First-principles data

According to DFT-r2SCAN, Dy6InS4 (Cmcm) has a conventional cell volume (44 atoms) of 1025 Å³.
According to DFT-r2SCAN, Ta3C2 (R-3c) has a cell volume V (hexagonal axes) of 383.6 Å³ and a number of formula units Z of 6.
At the r2SCAN+rVV10 level, Ba5Ge2Te2 (#64) shows a unit cell volume of 1372 Å³ and a number of formula units Z of 4.
According to MS-B86bl, MgYGaGe2 (P3m1) has a cell volume V (Z = 1) of 110.1 Å³.